Computed values

- C₂H₉N₅S₇ (P1̄, #2): DFT-LDA hole eff. mass (directional harmonic avg.) 3.158 m_e
- Rb₂PtBrCl₂I (Amm2, #38): r2SCAN meta-GGA (remark: doubtful) hole eff. mass (directional harmonic avg.) 2.276 m_e
- tellurobismuthite (bismuth(III) telluride), +2.4% uniaxial strain along [0001], other dimensions held: r2SCAN meta-GGA hole eff. mass (directional harmonic avg.) 0.279 m_e; vs measured: unstrained Bi2Te3 (R-3m): hole mass 0.2 m_e (300 K)
- half-Heusler TiPtGe (F-43m), +1.2% shear strain between [001] and [110]: DFT-LDA hole eff. mass (directional harmonic avg.) 0.663 m_e
- Ca3Se2Te (P-3m1): N12 hole eff. mass (directional harmonic avg.) 0.400 m_e, shear modulus (VRH average) 30.09 GPa, Young's modulus E in the Hill approximation 73.95 GPa, C11 83.12 GPa, C12 23.77 GPa
- Ga2Al3As5 (R3m): TPSS hole eff. mass (directional harmonic avg.) 0.188 m_e
- GaInO₃ (P2/m, #10): GAM (remark: doubtful) hole eff. mass (directional harmonic avg.) 1.661 m_e
- YAuO₂ (R3̄m, #166): DFT-LDA hole eff. mass (directional harmonic avg.) 0.485 m_e, shear modulus (VRH average) 29.04 GPa, Young's modulus E in the Hill approximation 81.39 GPa, C11 189.8 GPa, C12 75.98 GPa
- YBiO₃ (P3m1, #156), 1 + 1 superlattice: DFT (PBEsol) hole eff. mass (directional harmonic avg.) 0.587 m_e, shear modulus (VRH average) 41.21 GPa, Young's modulus E in the Hill approximation 112.1 GPa, ω_max(Γ) of the simulation cell 458.1 cm^-1, Voigt-Reuss-Hill Poisson ratio ν_VRH 0.359, polycrystalline P-wave velocity 4.835 km/s
- Sn₂NiF₆ (P3̄, #147): rVV10 hole eff. mass (directional harmonic avg.) 3.104 m_e, shear modulus (VRH average) 22.58 GPa, Young's modulus E in the Hill approximation 57.72 GPa, C11 81.79 GPa, C12 34.22 GPa, C13 25.68 GPa
- HfMo₂Se₈ (P3̄m1, #164): DFT (PBEsol) (remark: doubtful: the gap is so narrow that the bands may be inverted) hole eff. mass (directional harmonic avg.) 0.495 m_e
- CaAgTeI (R3̄m, #166): DFT-LDA hole eff. mass (directional harmonic avg.) 0.487 m_e
- ordered AgAl₀.₅Ga₀.₅S₂ (I4̄, #82), 1 + 1 superlattice: r2SCAN meta-GGA hole eff. mass (directional harmonic avg.) 0.759 m_e
- HfSnS₄ (C2/c, #15): rev-vdW-DF2 hole eff. mass (directional harmonic avg.) 0.527 m_e
- In₃AsS₃ (Cm, #8): DFT (PBEsol) (remark: doubtful: the gap is so narrow that the bands may be inverted) hole eff. mass (directional harmonic avg.) 0.637 m_e
- Y2S2Se (Immm): DFT (PBEsol) (remark: doubtful) hole eff. mass (directional harmonic avg.) 0.636 m_e
- CsTaN₂O₈ (C2/m, #12): TASK (remark: doubtful) hole eff. mass (directional harmonic avg.) 3.311 m_e
- LiSnGaF₆ (P312, #149): mBEEF hole eff. mass (directional harmonic avg.) 1.096 m_e